DFT results

## Nb6FeCo6Zn16 (space group Fm-3m)
GGA-PBE results
unit cell volume (Z = 4): 1645 Å³

## VPtGa (space group P6_3/mmc)
GGA-PBEsol results
remark: not the ground state; doubtful
unit cell volume (Z = 2): 84.70 Å³

## Ti10Cd2PbB16 (space group P3m1)
r²SCAN results
unit cell volume: 306.8 Å³
number of formula units Z: 1

## ScTiPt (space group P-62m)
PET-OMat-S (machine-learned potential) results
unit cell volume (9 atoms): 169.2 Å³
volume per atom: 18.80 Å³

## ZrVS8 (space group P422)
GGA-PBE results
unit cell volume (Z = 1): 190.5 Å³

## ScAu2Zn2Ga (space group P-3m1)
GGA-PBEsol results
unit cell volume (Z = 1): 99.36 Å³

## Zr2Te5 (space group Cmcm)
r2SCAN+rVV10 results
unit cell volume: 765.2 Å³
number of atoms in the cell: 28
volume per atom: 27.33 Å³

## BaCd3O4 (space group I-42m)
r2SCAN+rVV10 results
unit cell volume: 258.2 Å³
number of atoms in the cell: 16
volume per atom: 16.14 Å³

## SiS2-type beryllium chloride
BLYP results
remark: it relaxed far from the starting structure
unit cell volume (12 atoms): 908.5 Å³

## Rb2NiO2 (space group I4/mmm)
r2SCAN+rVV10 results
unit cell volume (10 atoms): 219.7 Å³

## MnBi2O6 (space group P-31m)
r²SCAN results
remark: not the ground state
unit cell volume (Z = 1): 112.3 Å³

## SnGeSi (space group P-3m1)
GFN1-xTB (tight binding) results
unit cell volume (Z = 2): 156.0 Å³
volume per atom: 26.00 Å³

## double perovskite Ca2NiWO6
r2SCAN+U results
unit cell volume (20 atoms): 229.8 Å³
volume per atom: 11.49 Å³

## manganese (space group P4_132)
MEAM (force field) results
unit cell volume: 251.9 Å³
number of atoms in the cell: 20

## Hg3Cu7 (space group C2/m)
r²SCAN results
unit cell volume: 288.1 Å³
number of formula units Z: 2

## cobalt(II) sulfide (space group I4/m)
r²SCAN results
unit cell volume (Z = 8): 218.7 Å³

## HgCdTe2 (space group P-4m2)
GGA-PBEsol results
unit cell volume: 137.3 Å³
number of formula units Z: 1

## Co3MnO4 (space group Pmn21)
r2SCAN+U results
unit cell volume (Z = 2): 196.2 Å³

## TiNb2Au (space group Ama2)
r²SCAN results
unit cell volume (Z = 4): 277.3 Å³

## tin diselenide (space group P-1)
r2SCAN+rVV10 results
unit cell volume (15 atoms): 400.2 Å³

## KBaMn4P4 (space group P4/mmm)
r²SCAN results
unit cell volume: 210.4 Å³
number of formula units Z: 1

## CsKCl2 (space group R-3m)
r²SCAN results
unit cell volume (hexagonal axes): 439.0 Å³
number of atoms in the cell: 12

## Mn5Ge3 (space group P6_3/mcm)
r²SCAN results
unit cell volume (Z = 2): 223.8 Å³
volume per atom: 13.99 Å³

## MAX-phase V2GeC
OFR2 results
unit cell volume (8 atoms): 93.12 Å³

## BeSb2O6 (space group P4_2/mnm)
r²SCAN results
unit cell volume: 184.5 Å³
number of formula units Z: 2

## Ba2NdWO6 (space group C2/m)
r2SCAN+U results
unit cell volume (Z = 2): 314.6 Å³

## Zn3S2Te (space group I-4m2)
GGA-PBEsol results
unit cell volume (12 atoms): 263.1 Å³
volume per atom: 21.92 Å³

## BaSrBr2F2 (space group P4mm)
r²SCAN results
unit cell volume: 142.3 Å³
number of formula units Z: 1

## AuBiIn (space group F-43m)
DFT-LDA results
unit cell volume (12 atoms): 302.8 Å³

## hexagonal SrNiO3 (space group P63/mmc)
PET-MAD-S 1.6 (machine-learned potential) results
unit cell volume (10 atoms): 119.1 Å³

## double perovskite barium magnesium tungstate (space group Fm-3m)
PET-OMAD-S+D3(BJ) (machine-learned potential) results
unit cell volume: 516.2 Å³
number of formula units Z: 4
volume per atom: 12.91 Å³

## Ba2LuBiO6 (space group Fm-3m)
HSE results
unit cell volume (Z = 4): 618.0 Å³